DFT results

Crystal; Symmetry; Case; Method; Surface energy per unit area [J/m2]
Mn2GeVTe2; Cmcm; (100) surface; r2SCAN+rVV10; 0.42
antifluorite Ir2P (100) surface; -; -; PBEsol; 2.15
AgAl6; R-3m; (11-20) surface, 4.3 Å film; r2SCAN; 1.05
Ca3GdTe4; R-3m; (01-15) surface; r2SCAN; 0.53
orthorhombic Fe1 Si2 Ta1 (001) surface; Pbam, no. 55; -; r2SCAN; 2.00
YZrMn2C2; P-4m2; (101) surface; r2SCAN+rVV10; 2.05
monoclinic Cd3 Mg1 S2 Te2 (010) surface; Cm, no. 8; film 8.7 angstroms in thickness; PET-MAD-S 1.6+D3(BJ) (machine-learned potential); 0.47
trigonal Hf2 Pd3 Zn1 (0001) surface; P-3m1, no. 164; -; r2SCAN; 1.35
orthorhombic Bi1 Cd1 Li1 (010) surface; Pnma, no. 62; -; r2SCAN+rVV10; 0.51
orthorhombic Cd1 O5 Ti2 (001) surface; Cmcm, no. 63; -; r2SCAN; 0.72
monoclinic Ga2S3 (201) surface; Cc, no. 9; -; r2SCAN; 0.43
orthorhombic Ag1 Cd1 In1 Se3 (011) surface; C222_1, no. 20; -; r2SCAN+rVV10; 0.47